Computed values

With OFR2, we obtain for Ni5Al3 (Cmmm, No. 65) a volume of the conventional unit cell (Z = 2) of 180.4 Å³ and a volume per atom of 11.27 Å³.
With r2SCAN, we obtain for BaLaPd2P2 (C2/m, No. 12) a volume of the conventional unit cell (12 atoms) of 273.1 Å³.
With PBE, we obtain for TiMoN (Imma) a volume of the conventional unit cell (Z = 4) of 145.7 Å³.
Calculations on Tl2Sn3Te4 (C2/m, No. 12) with r2SCAN+rVV10 yield a volume of the conventional unit cell (18 atoms) of 615.8 Å³ and a volume per atom of 34.21 Å³.